First-principles data

SrTa4O11 in P6322, #182, start: r²SCAN by G0W0 from r2SCAN -> least direct gap by G0W0 from r2SCAN 5.54 eV, excess of the least direct gap over the band gap by G0W0 from r2SCAN 0.12 eV
monoclinic cesium tin trichloride by r2SCAN+rVV10 -> density 3.59 g/cm³, energy above competing phases -19 meV/atom, cohesive energy 3.36 eV/atom; vs measured: density 3.46 g/cm³ (monoclinic, single crystal, X-ray density)